Simulation summary

At the r²SCAN+rVV10 level, CaSe4Tl2U (P2/m, No. 10) shows an electron effective mass for density of states calculations of 1.6 m0, a conduction band effective density of states N_c at 300 K of 4.8e+19 cm^-3, an energy offset of the next same-spin conduction band of 0.15 eV, a spin splitting between the conduction band edges of 0.84 eV, a hole eff. mass of 1.8 m0 and a density-of-states mass m_d* for holes of 2.0 m0.
According to r²SCAN+rVV10, C16H14O2 (P21212, No. 18) has an electron effective mass for density of states calculations of 3.5 m0, a conduction band effective density of states N_c at 300 K of 1.6e+20 cm^-3, an energy separation to the next conduction band of 0.00 eV, a hole eff. mass of 6.9 m0, a density-of-states mass m_d* for holes of 5.3 m0 and a N_v at 300 K of 3.1e+20 cm^-3.
At the DFT-r2SCAN level, BaFScSe2 (P4/mmm, No. 123) shows an electron effective mass for density of states calculations of 0.57 m0, a conduction band effective density of states N_c at 300 K of 1.1e+19 cm^-3, an energy separation to the next conduction band of 0.70 eV, a hole eff. mass of 0.47 m0, a density-of-states mass m_d* for holes of 0.56 m0 and a N_v at 300 K of 1.1e+19 cm^-3.
According to r²SCAN+U+rVV10, CoRe2O8·4H2O (P-1) has an electron effective mass for density of states calculations of 7.1 m0, a conduction band effective density of states N_c at 300 K of 4.8e+20 cm^-3, an energy offset of the next same-spin conduction band of 0.03 eV, a spin splitting between the conduction band edges of 0.03 eV, a density-of-states mass m_d* for holes of 17 m0 and a N_v at 300 K of 1.7e+21 cm^-3.
At the DFT-r2SCAN level, Pt4Sb4Zr3 (I-42m, No. 121) shows an electron effective mass for density of states calculations of 0.65 m0, a conduction band effective density of states N_c at 300 K of 1.3e+19 cm^-3, an energy separation to the next conduction band of 0.04 eV, a hole eff. mass of 0.56 m0, a density-of-states mass m_d* for holes of 1.8 m0 and a N_v at 300 K of 6.1e+19 cm^-3.
According to DFT-r2SCAN, alpha′H-Ca2SiO4 (Pnma) has an electron effective mass for density of states calculations of 0.46 m0, a conduction band effective density of states N_c at 300 K of 7.8e+18 cm^-3, an energy separation to the next conduction band of 0.67 eV, a hole eff. mass of 3.2 m0, a density-of-states mass m_d* for holes of 4.4 m0 and a N_v at 300 K of 2.3e+20 cm^-3.
According to r²SCAN+rVV10, AuBrF2 (C2/m, No. 12) has an electron effective mass for density of states calculations of 1.5 m0, a conduction band effective density of states N_c at 300 K of 4.5e+19 cm^-3, an energy separation to the next conduction band of 0.15 eV, a hole eff. mass of 5.3 m0, a density-of-states mass m_d* for holes of 8.9 m0 and a N_v at 300 K of 6.6e+20 cm^-3.
According to r²SCAN+rVV10, CsKAuP (P21/m) has an electron effective mass for density of states calculations of 0.42 m0, a conduction band effective density of states N_c at 300 K of 6.9e+18 cm^-3, an energy separation to the next conduction band of 0.71 eV, a hole eff. mass of 2.8 m0, a density-of-states mass m_d* for holes of 4.3 m0 and a N_v at 300 K of 2.2e+20 cm^-3.
At the r²SCAN+U level, BaF7FeMn (C2/c, No. 15) shows an electron effective mass for density of states calculations of 31 m0, a conduction band effective density of states N_c at 300 K of 4.3e+21 cm^-3, an energy offset of the next same-spin conduction band of 0.00 eV, a spin splitting between the conduction band edges of 3.11 eV, a hole eff. mass of 21 m0 and a density-of-states mass m_d* for holes of 9.1 m0.
According to r²SCAN+rVV10, C9H13ClCuN2O3 (P21) has an electron effective mass for density of states calculations of 9.8 m0, a conduction band effective density of states N_c at 300 K of 7.7e+20 cm^-3, an energy offset of the next same-spin conduction band of 0.00 eV, a spin splitting between the conduction band edges of 1.29 eV, a hole eff. mass of 5.9 m0 and a density-of-states mass m_d* for holes of 9.3 m0.
At the DFT-r2SCAN level, BaO9Si4 (P-6c2, No. 188) shows an electron effective mass for density of states calculations of 0.63 m0, a conduction band effective density of states N_c at 300 K of 1.3e+19 cm^-3, an energy separation to the next conduction band of 0.96 eV, a hole eff. mass of 2.6 m0, a density-of-states mass m_d* for holes of 6.4 m0 and a N_v at 300 K of 4.1e+20 cm^-3.
At the r²SCAN+U+rVV10 level, BrClH2O2V2 (P3m1, No. 156) shows an electron effective mass for density of states calculations of 1.5 m0, a conduction band effective density of states N_c at 300 K of 4.7e+19 cm^-3, an energy offset of the next same-spin conduction band of 0.25 eV, a hole eff. mass of 24 m0, a density-of-states mass m_d* for holes of 16 m0 and a N_v at 300 K of 1.5e+21 cm^-3.
At the DFT-r2SCAN level, LaInO3 (P63cm) shows an electron effective mass for density of states calculations of 0.43 m0, a conduction band effective density of states N_c at 300 K of 7e+18 cm^-3, an energy separation to the next conduction band of 0.65 eV, a hole eff. mass of 4.6 m0, a density-of-states mass m_d* for holes of 15 m0 and a N_v at 300 K of 1.4e+21 cm^-3.
According to r²SCAN+rVV10, BaSrMnSe3 (Pnma) has an electron effective mass for density of states calculations of 0.63 m0, a conduction band effective density of states N_c at 300 K of 1.3e+19 cm^-3, an energy offset of the next same-spin conduction band of 0.11 eV, a hole eff. mass of 4.7 m0, a density-of-states mass m_d* for holes of 3.5 m0 and a N_v at 300 K of 1.6e+20 cm^-3.
At the DFT-r2SCAN level, tricalcium dinitride (C2/m, No. 12) shows an electron effective mass for density of states calculations of 0.32 m0, a conduction band effective density of states N_c at 300 K of 4.6e+18 cm^-3, an energy separation to the next conduction band of 0.68 eV, a hole eff. mass of 1.9 m0, a density-of-states mass m_d* for holes of 2.3 m0 and a N_v at 300 K of 8.8e+19 cm^-3.
At the r²SCAN+rVV10 level, Cl4I2PtRb2 (I4/mmm, No. 139) shows an electron effective mass for density of states calculations of 0.45 m0, a conduction band effective density of states N_c at 300 K of 7.6e+18 cm^-3, an energy separation to the next conduction band of 1.08 eV, a hole eff. mass of 1.3 m0, a density-of-states mass m_d* for holes of 3.3 m0 and a N_v at 300 K of 1.5e+20 cm^-3.
According to r²SCAN+rVV10, C12H16B2CaO6 (P-1) has an electron effective mass for density of states calculations of 4.1 m0, a conduction band effective density of states N_c at 300 K of 2.1e+20 cm^-3, an energy separation to the next conduction band of 0.00 eV, a hole eff. mass of 15 m0, a density-of-states mass m_d* for holes of 11 m0 and a N_v at 300 K of 8.6e+20 cm^-3.
At the r²SCAN+U level, CsMn2F6 (Imma) shows an electron effective mass for density of states calculations of 0.54 m0, a conduction band effective density of states N_c at 300 K of 9.9e+18 cm^-3, an energy offset of the next same-spin conduction band of 0.12 eV, a spin splitting between the conduction band edges of 3.01 eV, a hole eff. mass of 1.0 m0 and a density-of-states mass m_d* for holes of 0.58 m0.
According to r²SCAN+U, CdCr2PaO8 (I-4m2) has an electron effective mass for density of states calculations of 4.3 m0, a conduction band effective density of states N_c at 300 K of 2.3e+20 cm^-3, an energy offset of the next same-spin conduction band of 0.62 eV, a spin splitting between the conduction band edges of 0.86 eV, a hole eff. mass of 1.8 m0 and a density-of-states mass m_d* for holes of 7.0 m0.
At the r²SCAN+rVV10 level, As2BK3 (C2/c, No. 15) shows an electron effective mass for density of states calculations of 1.6 m0, a conduction band effective density of states N_c at 300 K of 5e+19 cm^-3, an energy separation to the next conduction band of 0.37 eV, a hole eff. mass of 1.3 m0, a density-of-states mass m_d* for holes of 1.4 m0 and a N_v at 300 K of 4.3e+19 cm^-3.
According to r²SCAN+rVV10, Br6CsRbTi (P312, No. 149) has an electron effective mass for density of states calculations of 9.4 m0, a conduction band effective density of states N_c at 300 K of 7.3e+20 cm^-3, an energy separation to the next conduction band of 0.00 eV, a hole eff. mass of 11 m0, a density-of-states mass m_d* for holes of 20 m0 and a N_v at 300 K of 2.2e+21 cm^-3.
According to r²SCAN+rVV10, Tl2PbCl8 (C2/m) has an electron effective mass for density of states calculations of 1.3 m0, a conduction band effective density of states N_c at 300 K of 3.6e+19 cm^-3, an energy separation to the next conduction band of 0.02 eV, a hole eff. mass of 3.6 m0, a density-of-states mass m_d* for holes of 8.1 m0 and a N_v at 300 K of 5.8e+20 cm^-3.
At the DFT-r2SCAN level, Ca3HfP6Th2 (C2/m, No. 12) shows an electron effective mass for density of states calculations of 0.61 m0, a conduction band effective density of states N_c at 300 K of 1.2e+19 cm^-3, an energy separation to the next conduction band of 0.61 eV, a hole eff. mass of 0.47 m0, a density-of-states mass m_d* for holes of 0.72 m0 and a N_v at 300 K of 1.5e+19 cm^-3.
According to r²SCAN+U, Ca3Cu2NiO16P4 (P21, No. 4) has an electron effective mass for density of states calculations of 8.8 m0, a conduction band effective density of states N_c at 300 K of 6.6e+20 cm^-3, an energy offset of the next same-spin conduction band of 0.00 eV, a spin splitting between the conduction band edges of 0.13 eV, a hole eff. mass of 5.3 m0 and a density-of-states mass m_d* for holes of 6.8 m0.
At the r²SCAN+U+rVV10 level, ClHNiO (R3m, No. 160) shows an electron effective mass for density of states calculations of 9.7 m0, a conduction band effective density of states N_c at 300 K of 7.6e+20 cm^-3, an energy offset of the next same-spin conduction band of 0.40 eV, a hole eff. mass of 2.3 m0, a density-of-states mass m_d* for holes of 5.2 m0 and a N_v at 300 K of 3e+20 cm^-3.
According to DFT-r2SCAN, sodium tetrathiosilicate (P-421c, No. 114) has an electron effective mass for density of states calculations of 0.33 m0, a conduction band effective density of states N_c at 300 K of 4.7e+18 cm^-3, an energy separation to the next conduction band of 0.22 eV, a hole eff. mass of 2.1 m0, a density-of-states mass m_d* for holes of 3.3 m0 and a N_v at 300 K of 1.5e+20 cm^-3.
According to r²SCAN+rVV10, C13H13CuN3O3 (P21) has an electron effective mass for density of states calculations of 2.6 m0, a conduction band effective density of states N_c at 300 K of 1e+20 cm^-3, an energy offset of the next same-spin conduction band of 0.16 eV, a spin splitting between the conduction band edges of 1.27 eV, a hole eff. mass of 3.2 m0 and a density-of-states mass m_d* for holes of 2.4 m0.
At the r²SCAN+rVV10 level, C15H14FeO4 (Cc, No. 9) shows an electron effective mass for density of states calculations of 9.7 m0, a conduction band effective density of states N_c at 300 K of 7.5e+20 cm^-3, an energy separation to the next conduction band of 0.00 eV, a density-of-states mass m_d* for holes of 29 m0, a N_v at 300 K of 3.8e+21 cm^-3 and an energy separation ΔE to the next valence band of 0.00 eV.
According to r²SCAN+U+rVV10, (NH4)2MnCl6 (I4/m) has an electron effective mass for density of states calculations of 1.3 m0, a conduction band effective density of states N_c at 300 K of 3.7e+19 cm^-3, an energy offset of the next same-spin conduction band of 0.41 eV, a hole eff. mass of 1.6 m0, a density-of-states mass m_d* for holes of 5.9 m0 and a N_v at 300 K of 3.6e+20 cm^-3.
According to r²SCAN+rVV10, Cs2HgSe4Zn2 (C2/m, No. 12) has an electron effective mass for density of states calculations of 0.31 m0, a conduction band effective density of states N_c at 300 K of 4.4e+18 cm^-3, an energy separation to the next conduction band of 1.06 eV, a hole eff. mass of 0.88 m0, a density-of-states mass m_d* for holes of 3.6 m0 and a N_v at 300 K of 1.7e+20 cm^-3.
According to DFT-r2SCAN, Ag2AlF5 (Cmcm, No. 63) has an electron effective mass for density of states calculations of 0.66 m0, a conduction band effective density of states N_c at 300 K of 1.4e+19 cm^-3, an energy separation to the next conduction band of 0.80 eV, a hole eff. mass of 4.4 m0, a density-of-states mass m_d* for holes of 12 m0 and a N_v at 300 K of 1e+21 cm^-3.
According to r²SCAN+rVV10, C18H20O2 (P-1, No. 2) has an electron effective mass for density of states calculations of 7.1 m0, a conduction band effective density of states N_c at 300 K of 4.8e+20 cm^-3, an energy separation to the next conduction band of 0.03 eV, a hole eff. mass of 7.5 m0, a density-of-states mass m_d* for holes of 8.5 m0 and a N_v at 300 K of 6.3e+20 cm^-3.